{"formula": "Zn2TiO4", "sg": "P4_322, tetragonal", "xc": "HSE06 with spin-orbit coupling where it matters, at 300 K", "conduction-band DOS effective mass from HSE06 [mₑ]": 1.68}